Calculated properties

α-zirconium nitride chloride (space group Pmmn) (gap: G0W0) was studied in the Bethe-Salpeter equation (on r2SCAN's bands, from G0W0's gap), where its calculated lowest dipole-allowed excitonic transition energy (using the G_0W_0 gap) equals 2.80 eV.

Within the Bethe-Salpeter equation (on r2SCAN's bands, from G0W0's gap), alpha-strontium diphosphate is found to have a calculated lowest dipole-allowed excitonic transition energy (using the G_0W_0 gap) of 8.09 eV.